Computed values

DFT-r2SCAN run on PdPt5Ag2 (I4/mmm) finished: bulk modulus = 200 GPa
DFT-r2SCAN run on NaBC4O8 (Cmcm) finished: vibrational Helmholtz free energy at 50 K = 124 meV per atom, vibrational Helmholtz free energy at 100 K = 122 meV per atom, vibrational Helmholtz free energy at 200 K = 114 meV per atom, vibrational Helmholtz free energy at 298 K = 101 meV per atom, vibrational Helmholtz free energy at 600 K = 34 meV per atom, vibrational Helmholtz free energy at 1000 K = -101 meV per atom
MACE-MPA-0 (machine-learned potential) run on LaPb2TaO6 (I4/m) finished: mean atomic volume = 15.7 Å³ per atom
DFT-r2SCAN run on SrPdGe3 (No. 107) finished: interband part of Im ε(ω) at a photon energy of 3 eV = 18, interband part of Im ε(ω) at a photon energy of 5 eV = 6.8
r2SCAN+D3(BJ) run on Zn4O3S (No. 121), under 12 GPa pressure finished: mean atomic volume = 12.3 Å³ per atom
r2SCAN+rVV10 run on black phosphorus (No. 64) finished: reflectivity (450 nm) = 38 %, reflectivity (550 nm) = 35 %, reflectivity (633 nm) = 36 %, reflectivity (650 nm) = 36 %
r2SCAN+rVV10 run on BaMg2Sb2 (No. 139) finished: distance to the convex hull = 37 meV per atom, E_coh per atom = 3.21 eV atom⁻¹, crystal density = 4.68 g/cm3, formation energy per atom including spin-orbit coupling = -0.921 eV atom⁻¹ [measured: BaMg2Sb2 (Al2CaSi2 type, P-3m1): density = 4.47 g/cm³ (X-ray density)]
DFT-PBEsol run on hcp aluminum (No. 194), +2.4% shear, axes [1-100] and [0001] finished: frequency of the lowest Γ-point optical mode (negative values denote imaginary frequencies) = 143.8 1/cm
r2SCAN + SOC run on indium monoxide (No. 139), positive charge carriers (holes) finished: thermopower S with 1e+18 carriers/cm³ at 300 K = 523 μV/K, thermopower S with 1e+19 carriers/cm³ at 300 K = 326 μV/K, thermopower S with 1e+20 carriers/cm³ at 300 K = 144 μV/K, thermopower S with 1e+21 carriers/cm³ at 300 K = 33 μV/K
DFT-r2SCAN run on Hf3Ni4Sb4 (No. 121) finished: distance to the convex hull = 0.0 meV per atom, E_coh per atom = 5.02 eV atom⁻¹, crystal density = 9.59 g/cm3, formation energy per atom including spin-orbit coupling = -0.667 eV atom⁻¹
DFT-r2SCAN run on HfNiGe(001) (No. 62), outermost layer Ni, subsurface Ge finished: outward relaxation of surface Ni atoms relative to the slab center = -0.26 Å
r2SCAN + SOC run on palladium(II) selenide (No. 84) (remark: The undoped crystal's own electrons and holes change the coefficient by 10 μV/K or more up to 10²⁰ per cm³ at 300 K, up to 10²¹ at 600 K and up to 10²¹ at 900 K, and the second set's often at heavier doping and lower temperature too. Those values, of which some even have their sign reversed, hang on the overlap, and on giving electrons and holes the same relaxation time. r2SCAN can close a real gap. HSE06 gives these bands a gap of 0.29 eV) finished: undoped conductivity σ along lattice vector a divided by scattering time τ at 300 K = 5.3 ×10¹⁸ per Ω m s, undoped conductivity σ along lattice vector a divided by scattering time τ at 600 K = 8.5 ×10¹⁸ per Ω m s, undoped conductivity σ along lattice vector a divided by scattering time τ at 900 K = 13 ×10¹⁸ per Ω m s, relaxation-time-normalized electrical conductivity of the undoped crystal parallel to the c axis at 300 K = 5.6 ×10¹⁸ per Ω m s, relaxation-time-normalized electrical conductivity of the undoped crystal parallel to the c axis at 600 K = 8.0 ×10¹⁸ per Ω m s, relaxation-time-normalized electrical conductivity of the undoped crystal parallel to the c axis at 900 K = 11 ×10¹⁸ per Ω m s
r2SCAN+rVV10 run on LaY5Sb6 (No. 12) finished: C46 = 20.0 GPa
DFT-r2SCAN run on BiInF6 (R-3) finished: dimensionless Fröhlich coupling strength for electrons = 4.13, electron polaron binding energy = 200 meV, effective mass of the electron polaron = 1.8 m₀, hole–LO-phonon Fröhlich coupling α_h = 7.01, averaged LO-phonon energy E_LO = 46 meV
rVV10 run on HfNb3S8 (No. 12) finished: frequency of the lowest Γ-point optical mode (negative values denote imaginary frequencies) = 77.22 1/cm
DFT-r2SCAN run on Mg5Al7O16(001) (No. 10), outermost layer O, subsurface Al2O and, on the other side, outermost layer Mg, subsurface 2 O and MgAl finished: γ_avg = 1.25 J m⁻², mean tensile surface stress averaged over in-plane directions = 1.2 N/m